Computed values

We ran r²SCAN+rVV10 on γ-InSe (R3m) and found that its conventional cell volume (hexagonal axes) is 354.2 Å³, its number of atoms in the cell is 12 and its volume per atom is 29.52 Å³.
When calcium tantalum niobium nitride (Ca4TaNbN6) (C2) is calculated with r²SCAN, the unit cell volume is 368.3 Å³ and the number of formula units Z is 2.
We ran r²SCAN+rVV10 on lithium mercury indium telluride (LiHg2InTe4) (I-42m) and found that its cell volume (16 atoms) is 537.6 Å³.
We ran rev-vdW-DF2 on In2PBr (P-6m2) and found that its cell volume V (8 atoms) is 280.6 Å³.
We ran PET-MAD-S 1.6 (machine-learned potential) on In4Hf2GeO12 (P1) and found that its cell volume (Z = 1) is 226.2 Å³.
We ran r²SCAN on BaSr2PbTe4 (Cmmm) and found that its cell volume is 617.9 Å³ and its number of formula units Z is 2.
When anti-NiAs-type NbN is calculated with GGA-PBEsol, the unit cell volume is 41.69 Å³, the number of formula units Z is 2 and the volume per atom is 10.42 Å³.
When CaMgInSn (Pmmm) is calculated with r²SCAN, the cell volume V (4 atoms) is 100.2 Å³.
When Al2Cu (P-3m1) is calculated with PET-OMat-S (machine-learned potential), the cell volume V is 43.96 Å³ and the number of atoms in the cell is 3.
We ran GGA-PBEsol on Ga2Se2Te (I41md) and found that its unit-cell volume is 564.0 Å³, its number of atoms in the cell is 20 and its volume per atom is 28.20 Å³.
When calcium cobalt platinum nitride (Ca2CoPtN) (P4/mmm) is calculated with optB88-vdW, the volume of the conventional unit cell (Z = 1) is 86.61 Å³.
When Sc2MgZn (P4/mmm) is calculated with vdW-DF3-opt1, the cell volume (4 atoms) is 80.96 Å³.
We ran r²SCAN on intermetallic Hf3NbRh12 (Im-3m) and found that its cell volume is 475.1 Å³ and its number of atoms in the cell is 32.
We ran GGA-PBEsol on Ga2PAs (Cm) and found that its unit cell volume (24 atoms) is 511.7 Å³.
We ran GGA-PBE on Ti4Hf2CN (P-3m1) and found that its conventional cell volume is 121.9 Å³ and its number of formula units Z is 1.
We ran MACE-MPA-0 (machine-learned potential) on Ag6Pd (R-3) and found that its cell volume (hexagonal axes, Z = 3) is 368.5 Å³ and its volume per atom is 17.55 Å³.